- a-HfO<sub>2</sub> covered by crystalline HfTiN<sub>2</sub>, interfacial oxygen 4.5 nm⁻²: r²SCAN (remark: a learned potential made the glass) separated-electrode WF 5.732 eV
- crystalline HfTiN2 on amorphous ZrO2: r²SCAN (remark: a learned potential made the glass) separated-electrode WF 2.635 eV, unrelaxed work of separation 2.632 J m⁻²